First-principles data

Sr2Cs3H7 in No. 139; r2SCAN; total magnetic moment: 0.00 μB/formula unit
Mn5Ga6 in Immm; HSE12 (remark: another spin order may be lower); total magnetic moment: 18.67 μB/formula unit
GaCu4 in No. 87; r2SCAN; total magnetic moment: 0.00 μB/formula unit
VNiCa3O6 in No. 167; mTASK (remark: another spin order may be lower); total magnetic moment: 3.00 μB/formula unit
ZrP2Se6 in No. 146; r2SCAN; total magnetic moment: 0.00 μB/formula unit
RhCo4Hf5 in No. 123; r2SCAN; total magnetic moment: 4.52 μB/formula unit
Ni8Si in No. 139; r2SCAN; total magnetic moment: 3.90 μB/formula unit
SrI2Br4 in No. 140; r2SCAN+rVV10; total magnetic moment: 0.00 μB/formula unit
ScRb2SbSe4 in No. 166; vdW-DF3-opt2; total magnetic moment: 0.00 μB/formula unit
SnGa8Cs3 in No. 119; r2SCAN; total magnetic moment: 0.00 μB/formula unit
AlBeLiF6 in No. 149; r2SCANh; total magnetic moment: 0.00 μB/formula unit
TeO2 in No. 62; r2SCAN; total magnetic moment: 0.00 μB/formula unit